Simulation summary

compound & symmetry & method & real part of the dielectric function at 633 nm & imaginary part of the dielectric function at 633 nm \\
\hline
TiPtCuZn & No. 216 & r²SCAN & -0.75 & 19 \\
Nb3GaCN & P-3m1 & r²SCAN & -2.3 & 33 \\
Ti2V2C3 & No. 12 & r²SCAN & 1.1 & 17 \\
Y2ScAu3 & No. 123 & r²SCAN & -3.4 & 5.9 \\
Sc5SiSe4 & No. 87 & r²SCAN & 5.6 & 5.7 \\
BaCaPd2Zn2 & P-3m1 & r²SCAN & -7.7 & 15 \\
Y3Mg3CuAg2 & No. 189 & r²SCAN & -12 & 16 \\
UZrRh6 & P4/mmm & r²SCAN & -0.03 & 22 \\
HfZrC2 & No. 123 & r²SCAN & 3.4 & 15 \\
Zr2Bi & No. 63 & r²SCAN & 2.9 & 19 \\
Ca2NiZn2 & No. 12 & r²SCAN & -7.9 & 13 \\
Sc6MgPt5 & No. 71 & r²SCAN & -4.9 & 8.5 \\
Ca4Cu3Ga & No. 25 & r²SCAN & -9.0 & 8.6 \\
CaMg3Ge2 & No. 12 & r²SCAN & 12 & 24 \\
LaY2Se4 & No. 63 & r²SCAN+rVV10 & 4.4 & 1.3 \\
Ta6Ga5 & No. 194 & r²SCAN & 4.0 & 23 \\
La3Rh4In7 & No. 12 & r²SCAN & -6.1 & 19 \\
Ba2Ag15Sn2 & No. 166 & r²SCAN & -14 & 12 \\
Rb3Ag2CaBr9 & No. 164 & r²SCAN+rVV10 & 1.9 & 2.3 \\
LaPt2Al3 & C2/m & r²SCAN & -6.7 & 12 \\
Ca3Au7Si4 & No. 12 & r²SCAN & 3.2 & 19 \\
CaMgAgZn2 & No. 44 & r²SCAN & -19 & 6.3 \\
Sc3AuO & I4/mcm & r²SCAN & 2.8 & 17 \\
Ti3Nb & No. 139 & r²SCAN & -1.3 & 18 \\
Ca3Pd3Sn & No. 63 & r²SCAN & -5.8 & 8.9 \\
Cu2AuAlSe4 & I-42m & r²SCAN & 0.23 & 0.73 \\
Ag5Zn4In & No. 123 & r²SCAN & -16 & 18 \\
Hf2ZnN & No. 63 & r²SCAN & 3.7 & 22 \\
Mg2Ag8Zn & No. 44 & r²SCAN & -20 & 5.6 \\
YbB2 & No. 191 & r²SCAN & -2.3 & 8.3 \\
CuAg6Au5 & No. 71 & r²SCAN & -14 & 2.3 \\
ScTi2Co2 & P4/mbm & r²SCAN & 5.7 & 23 \\